Q: What does PBEsol give for Ge1 O4 Ti1 (Cmmm)?
A: The formation energy per atom is -2.4 eV/atom.

Q: What does r2SCAN give for Rh6IrCu (C2/m)?
A: The density of electronic states at εF is 1.02 per eV per atom.

Q: What does r2SCAN+rVV10 give for cubic PtSn₂(110) on top of cubic CoSi₂(110)?
A: The work of separation (WoS) is 2.01 J m⁻², the shortest distance across the interface is 2.60 angstrom and the Φ(PtSn₂) − Φ(CoSi₂) is -0.45 eV.

Task: estimate the HSE06 result for cobalt digermanide (P4₂/mnm) (+2% biaxial strain in the (001) plane).
Answer: V/N 17 Å^3/atom

Q: What does HSE06 give for ordered CsTe₀.₇₅Se₀.₂₅ (Pm)?
A: The theoretical smallest direct gap is 1.949 eV and the optical transition energy (median) is 5.808 eV.

Task: estimate the HSE06 result for Ir1 Mo2 Rh1 (P4/mmm).
Answer: bulk modulus B 329 GPa

Task: estimate the r2SCAN result for La3PtGe3 (Imm2).
Answer: G-modulus 31 GPa and E 81 GPa

Task: estimate the r2SCAN result for Au1 F6 Pt1 (P1̄).
Answer: elastic stiffness C24 -7.1 GPa, elastic stiffness C25 -4.3 GPa, elastic stiffness C26 -11.9 GPa, elastic stiffness C34 7.5 GPa, elastic stiffness C35 -8.5 GPa and elastic stiffness C36 -5.1 GPa

Q: What does r2SCAN give for Au1 O3 Sb1 (C2/m)?
A: The CIELAB lightness L* is 46, the CIELAB a* is 0.00, the CIELAB b* is -3 and the C* (CIELAB color) is 3.

Task: estimate the r2SCAN result for Mo1 O8 Pb1 Sr1 W1 (I4̄).
Answer: min. optical phonon freq. at Γ (imag. as negative) 66.20 cm^-1

Q: What does r2SCAN+rVV10 give for amorphous Ta73Al27 oxide (remark: a learned potential made the glass; this method failed its lab check; its conductivities tend to be low)?
A: The thermal conductivity at 100 K from Allen-Feldman theory is 0.344 W/m-K, the thermal conductivity at 150 K from Allen-Feldman theory is 0.466 W/m-K, the thermal conductivity at 200 K from Allen-Feldman theory is 0.556 W/m-K, the thermal conductivity at 250 K from Allen-Feldman theory is 0.624 W/m-K, the thermal conductivity at 400 K from Allen-Feldman theory is 0.745 W/m-K and the thermal conductivity at 500 K from Allen-Feldman theory is 0.787 W/m-K.

Task: estimate the PBEsol result for Ag1 Se2 Tm1 (P4̄2₁m).
Answer: formation energy per atom -1.1 eV/atom

Q: What does r2SCAN give for Ca3ZnAl3Si2 (P-62m)?
A: The CIELAB lightness L* is 81, the CIELAB a* is 0.00, the CIELAB b* is 1 and the C* (CIELAB color) is 1.

Q: What does r2SCAN+U give for wurtzite CoO (P63mc)?
A: The closest Co–O contact distance is 1.98 angstrom.

Task: estimate the evGW0@r2SCAN result for Ba1 Pd1 S3 (P6₃/mmc).
Answer: theoretical smallest direct gap 1.447 eV

Q: What does r2SCAN give for Fe₈₀Si₇B₈P₅ amorphous alloy (remark: a learned potential made the glass)?
A: The specific heat capacity in the harmonic approximation at 100 K is 0.239 J g⁻¹ K⁻¹, the specific heat capacity in the harmonic approximation at 150 K is 0.338 J g⁻¹ K⁻¹, the specific heat capacity in the harmonic approximation at 200 K is 0.394 J g⁻¹ K⁻¹, the specific heat capacity in the harmonic approximation at 250 K is 0.427 J g⁻¹ K⁻¹, the specific heat capacity in the harmonic approximation at 300 K is 0.448 J g⁻¹ K⁻¹ and the specific heat capacity in the harmonic approximation at 400 K is 0.471 J g⁻¹ K⁻¹.

Task: estimate the BSE on r2SCAN result for Ag1 P1 Rb2 S4 (P1̄) (element: S).
Answer: BSE core-exciton binding energy of the first S K-edge peak 2.3 eV and S K-edge XLD 0.70 Mb

Task: estimate the r2SCAN result for ZrCuGa2 (P4/mmm).
Answer: density of electronic states at εF 0.32 per eV per atom

Q: What does PBEsol give for Hg3 Mg1 S2 Se2 (R3m)?
A: The min. optical phonon freq. at Γ (imag. as negative) is 19.74 cm^-1.

Task: estimate the r2SCAN result for F6 Ga1 In3 (Fmmm) (remark: has imaginary modes).
Answer: ε∞ 4.86, RI 2.21, Δn 0.619, reflectance R (hν < Eg) 0.141, electronic polarisability 23.9 Å³ per formula unit and max. polar LO freq. 497 cm^-1

Q: What does r2SCAN+rVV10 give for a-Si₀.₈₇B₀.₁₃O₀.₆₄₈N₀.₈₅₈ (remark: a learned potential made the glass)?
A: The mass per unit volume is 2.684 g cm⁻³, the E is 160.650 GPa, the mean number of nearest neighbours around a cation is 3.883, the mean bond length is 1.674 angstrom and the ΔEf is -1.731 eV/atom.

Task: estimate the r2SCAN shifted to the HSE06 gap result for Ca1 F6 Rh1 Tl1 (Imma).
Answer: photon energy hν at the 1 per micron onset of direct absorption 3.83 eV, theoretical optical absorption onset relative to Eg 0.31 eV, photon energy hν at the 10 per micron onset of direct absorption 4.08 eV, optical absorption coefficient for vertical transitions at a wavelength of 589 nm 0.00 per μm and maximum theoretical PV efficiency for a 0.5-micrometer-thick absorber (direct absorption only) 0.2 %

Task: estimate the r2SCAN shifted to the HSE06 gap result for N2 Pu1 Sr1 (R3̄m).
Answer: theoretical optical absorption onset relative to Eg 0.00 eV, photon energy hν at the 10 per micron onset of direct absorption 1.87 eV, optical absorption coefficient for vertical transitions at a wavelength of 589 nm 21 per μm and maximum theoretical PV efficiency for a 0.5-micrometer-thick absorber (direct absorption only) 33.3 %

Q: What does HSE06 give for Au1 Cu4 Sc1 (F4̄3m) (on the lattice of ScNi4Au)?
A: The min. optical phonon freq. at Γ (imag. as negative) is 97.44 cm^-1.